With DFT-r2SCAN, we obtain for the aluminum-vacancy pair (Al_La–V_O) in hexagonal lanthanum oxide (P-3m1) a complex binding energy (positive = bound) for Al_La^0 + V_O^2+ -> (Al_La–V_O)^2+ of 0.45 eV, a complex binding energy (positive = bound) for Al_La^0 + V_O^+ -> (Al_La–V_O)^+ of 0.38 eV, a complex binding energy (positive = bound) for Al_La^0 + V_O^0 -> (Al_La–V_O)^0 of 0.15 eV and a complex binding energy (positive = bound) for Al_La^- + V_O^0 -> (Al_La–V_O)^- of 0.22 eV.
With PBE0, we obtain for the fluorine-silicon pair (F_O–Si_Al) in rhombohedral lanthanum aluminate a complex binding energy (positive = bound) for F_O^+ + Si_Al^+ -> (F_O–Si_Al)^2+ of -0.25 eV.
Calculations on the lithium-zinc pair (Li_Ga–Zn_Ga) in β-gallium oxide with DFT-HSE06 yield a complex binding energy (positive = bound) for Fermi level in the middle of the gap of -0.61 eV, a complex binding energy (positive = bound) for Fermi level at the conduction band minimum of -0.81 eV and a complex binding energy (positive = bound) for neutral pair from neutral constituents of 1.01 eV.
With DFT-r2SCAN, we obtain for the nitrogen-tin pair (N_P–Sn_In) in cubic indium phosphide (F-43m) a complex binding energy (positive = bound) for N_P^0 + Sn_In^+ -> (N_P–Sn_In)^+ of -0.12 eV.
Calculations on the carbon-hydrogen pair (C_N–H_i) in hexagonal boron nitride with DFT-HSE06 yield a complex binding energy (positive = bound) for C_N^- + H_i^+ -> (C_N–H_i)^0 of 3.00 eV.
With DFT-r2SCAN, we obtain for the germanium-nitrogen pair (Ge_Si–N_Si) in diamond cubic silicon (Fd-3m) a complex binding energy (positive = bound) for Ge_Si^0 + N_Si^+ -> (Ge_Si–N_Si)^+ of 0.02 eV, a complex binding energy (positive = bound) for Ge_Si^0 + N_Si^0 -> (Ge_Si–N_Si)^0 of 0.15 eV and a complex binding energy (positive = bound) for Ge_Si^0 + N_Si^- -> (Ge_Si–N_Si)^- of 0.21 eV.
Calculations on the indium-yttrium pair (In_Hf–Y_Hf) in monoclinic hafnium oxide with DFT-HSE06 yield a complex binding energy (positive = bound) for In_Hf^- + Y_Hf^- -> (In_Hf–Y_Hf)^2- of -0.16 eV.
Calculations on the indium-fluorine pair (In_Ga–F_i) in wurtzite gallium nitride with DFT-HSE06 (remark: In_Ga–F_i can rearrange into a lower defect; F_i can rearrange into a lower defect) yield a complex binding energy (positive = bound) for Fermi level in the middle of the gap of 0.24 eV, a complex binding energy (positive = bound) for Fermi level at the conduction band minimum of 0.24 eV and a complex binding energy (positive = bound) for neutral pair from neutral constituents of 0.12 eV.
Calculations on the hafnium-zirconium pair (Hf_Al–Zr_Al) in α-alumina with DFT-r2SCAN yield a complex binding energy (positive = bound) for Hf_Al^+ + Zr_Al^+ -> (Hf_Al–Zr_Al)^2+ of -0.31 eV, a complex binding energy (positive = bound) for Hf_Al^+ + Zr_Al^0 -> (Hf_Al–Zr_Al)^+ of 0.83 eV, a complex binding energy (positive = bound) for Hf_Al^0 + Zr_Al^0 -> (Hf_Al–Zr_Al)^0 of 1.72 eV, a complex binding energy (positive = bound) for Hf_Al^0 + Zr_Al^- -> (Hf_Al–Zr_Al)^- of 2.31 eV and a complex binding energy (positive = bound) for Hf_Al^- + Zr_Al^- -> (Hf_Al–Zr_Al)^2- of 2.00 eV.
Calculations on the germanium-fluorine pair (Ge_In–F_i) in bixbyite indium oxide (Ia-3) with DFT-HSE06 (remark: Ge_In–F_i can rearrange into a lower defect; F_i can rearrange into a lower defect) yield a complex binding energy (positive = bound) for Ge_In^+ + F_i^0 -> (Ge_In–F_i)^+ of 0.33 eV and a complex binding energy (positive = bound) for Ge_In^+ + F_i^- -> (Ge_In–F_i)^0 of 0.63 eV.
Calculations on the gallium-antimony pair (Ga_Sn–Sb_Sn) in rutile tin dioxide (P42/mnm) with DFT-HSE06 yield a complex binding energy (positive = bound) for Fermi level at the valence band maximum of -0.19 eV, a complex binding energy (positive = bound) for Fermi level in the middle of the gap of 0.46 eV, a complex binding energy (positive = bound) for Fermi level at the conduction band minimum of 0.46 eV and a complex binding energy (positive = bound) for neutral pair from neutral constituents of 2.62 eV.
With DFT-r2SCAN, we obtain for the nitrogen-lithium pair (N_O–Li_i) in wurtzite zinc oxide (remark: N_O–Li_i(+4) may not be converged; the host may rearrange around N_O(+3)) a complex binding energy (positive = bound) for N_O^3+ + Li_i^+ -> (N_O–Li_i)^4+ of -0.98 eV.
With DFT-HSE06, we obtain for the gallium-oxygen pair (Ga_Si–O_C) in 4H-silicon carbide a complex binding energy (positive = bound) for Fermi level at the valence band maximum of 1.62 eV, a complex binding energy (positive = bound) for Fermi level in the middle of the gap of 1.85 eV, a complex binding energy (positive = bound) for Fermi level at the conduction band minimum of 0.58 eV and a complex binding energy (positive = bound) for neutral pair from neutral constituents of 3.30 eV.
With DFT-HSE06, we obtain for the beryllium-gallium pair (Be_Ga–Ga_As) in zinc-blende gallium arsenide (F-43m) a complex binding energy (positive = bound) for Be_Ga^- + Ga_As^+ + h⁺ -> (Be_Ga–Ga_As)^+ of 0.64 eV, a complex binding energy (positive = bound) for Be_Ga^- + Ga_As^+ -> (Be_Ga–Ga_As)^0 of 0.55 eV, a complex binding energy (positive = bound) for Be_Ga^- + Ga_As^0 -> (Be_Ga–Ga_As)^- of 0.42 eV and a complex binding energy (positive = bound) for Be_Ga^- + Ga_As^- -> (Be_Ga–Ga_As)^2- of -0.33 eV.
With DFT-HSE06, we obtain for the vacancy-hydrogen pair (V_Ge–H_i) in hexagonal germanium dioxide (remark: v_Ge–H_i(+1) can rearrange into a lower defect; v_Ge–H_i can rearrange into a lower defect; v_Ge can rearrange into a lower defect) a complex binding energy (positive = bound) for V_Ge^0 + H_i^+ -> (V_Ge–H_i)^+ of 1.52 eV.
With DFT-HSE06, we obtain for the aluminum-aluminum pair (Al_Y–Al_Y) in C-type yttrium oxide a complex binding energy (positive = bound) for Fermi level in the middle of the gap of 0.41 eV, a complex binding energy (positive = bound) for Fermi level at the conduction band minimum of 0.18 eV and a complex binding energy (positive = bound) for neutral pair from neutral constituents of 0.41 eV.